Crystal, Symmetry, Functional, Result
Co2FeGa, Fm-3m, PBEsol+DMFT at 600 K with a fixed double counting, "magnetic ions' share of the states at the poorer edge of the gap by DMFT, taken as 0 if there is no gap or a wide band sets it 0.00 %; mean lasting moment of the Fe atoms by DMFT 2.60 μB"
Mo3O10Sr4, I4/mmm, r2SCAN+DMFT at 600 K, "magnetic ions' share of the states at the poorer edge of the gap by DMFT, taken as 0 if there is no gap or a wide band sets it 0.00 %"